Simulation summary

ZrTeSe₄ in No. 10, free-standing 2D crystal, 2L; HSE06+D3; surface electron affinity (EA): 4.52 eV
Y2TiRuSi2 in P-4m2; r2SCAN; bare conduction-electron plasma energy E_p: 3.15 eV; minimum unscreened plasma energy over polarizations: 2.42 eV; energy of the lowest plasmon mode: 16.21 eV; plasmonic quality factor −ε_1/ε_2 at 633 nm: 0.07; percentage of solar radiation absorbed by an opaque slab: 48 %; visible transmittance T_vis at a film thickness of 10 nm: 33 %
Y₂RuO₆ in No. 14; r2SCAN; stiffness matrix element C44: 68.5 GPa; stiffness matrix element C55: 43.4 GPa; stiffness matrix element C66: 61.1 GPa; stiffness matrix element C15: -17.1 GPa; stiffness matrix element C25: 1.5 GPa; stiffness matrix element C35: -12.0 GPa
arsenopyrite-type RuSbTe in P21/c; r2SCAN; static relative permittivity: 30.2